Within HISS, Cu1 La1 N1 (P4/nmm) is found to have a unit cell volume (Z = 2) of 103.8 Å³ and a volume per atom of 17.31 Å³.
N5 Nb1 Ti3 Zr1 (I4mm) was studied in DFT-r2SCAN, where its unit cell volume (Z = 2) equals 207.7 Å³ and its volume per atom equals 10.38 Å³.